DFT results

At the GFN1-xTB (tight binding) level, In2Al3NAs4 (#160) shows a unit cell volume (hexagonal axes, 30 atoms) of 648.4 Å³.

According to DFT-PBEsol, ordered Ba0.5Sr0.5SeO4 (#148) has a unit cell volume (hexagonal axes, 36 atoms) of 560.2 Å³ and a volume per atom of 15.56 Å³.

At the MACE-MPA-0 (machine-learned potential) level, ordered YOCl0.5Br0.5 (#99) (remark: doubtful: it relaxed to a cell whose proportions differ from the given one's by over 8%) shows a unit cell volume of 125.0 Å³, a number of atoms in the cell of 6 and a volume per atom of 20.84 Å³.

According to SCAN, HfSi2 (#191) has a unit cell volume (Z = 1) of 47.69 Å³.

At the optB88-vdW level, ScAgTi2O6 (I-42m) shows a unit cell volume (20 atoms) of 219.7 Å³.

According to r²SCAN+rVV10, NaInNpBr6 (#163) has a unit cell volume (18 atoms) of 628.0 Å³.

At the DFT-HSE06 level, T-La2CuO4 (#139) shows a unit cell volume of 188.0 Å³ and a number of formula units Z of 2.

According to DFT-PBEsol, NbB (#62) has a unit cell volume of 89.78 Å³ and a number of formula units Z of 4.

At the DFT-HSE06 level, Y2S2Te (Immm) shows a unit cell volume (Z = 2) of 301.9 Å³ and a volume per atom of 30.19 Å³.

At the DFT-r2SCAN level, V2Co3NiSi6 (#160) shows a unit cell volume (hexagonal axes, 36 atoms) of 467.1 Å³ and a volume per atom of 12.98 Å³.

According to PET-OMat (a learned potential that was trained on PBE), at its own relaxed structure and not DFT's, tetragonal WSi2 (#139) has a unit cell volume of 82.02 Å³ and a number of formula units Z of 2.

According to DFT-r2SCAN, Na3InP2O8 (#12) has a unit cell volume of 331.4 Å³, a number of atoms in the cell of 28 and a volume per atom of 11.84 Å³.

At the GFN1-xTB (tight binding) level, zincblende AlP (#216) shows a unit cell volume of 172.0 Å³ and a number of atoms in the cell of 8.

At the DFT-r2SCAN level, ordered Nb2Sn0.5Si0.5C (#187) shows a unit cell volume of 119.2 Å³ and a number of atoms in the cell of 8.

At the DFT-r2SCAN level, Cs2SCl6 (#225) shows a unit cell volume of 1087 Å³, a number of formula units Z of 4 and a volume per atom of 30.18 Å³.

According to CHGNet 0.3.0 (machine-learned potential), LaNi2Ge (#63) has a unit cell volume of 287.7 Å³ and a number of atoms in the cell of 16.

According to MACE-MPA-0 (machine-learned potential), BeZnSnPbAs4 (I-4) has a unit cell volume (16 atoms) of 398.3 Å³ and a volume per atom of 24.89 Å³.

At the r²SCAN+rVV10 level, CoAgAl2 (#119) shows a unit cell volume of 108.7 Å³ and a number of atoms in the cell of 8.

At the DFT-HSE06 level, Mn3Po(SeO3)8 (#2) shows a unit cell volume of 559.1 Å³ and a number of atoms in the cell of 36.

At the PBE+U level, Ac2NiMnO6 (#225) shows a unit cell volume (40 atoms) of 497.6 Å³.

At the DFT-r2SCAN level, NbMn2Si2 (I4/mmm) shows a unit cell volume (Z = 2) of 137.2 Å³ and a volume per atom of 13.72 Å³.

At the rVV10 level, WCu7 (#225) shows a unit cell volume (Z = 4) of 412.2 Å³.

At the DFT-PBEsol level, Mn3TeO6 (#148) shows a unit cell volume (hexagonal axes, 60 atoms) of 724.0 Å³ and a volume per atom of 12.07 Å³.

At the vdW-DF2 level, lawsonite (CaAl2Si2O7(OH)2·H2O) (#63) shows a unit cell volume (76 atoms) of 715.9 Å³.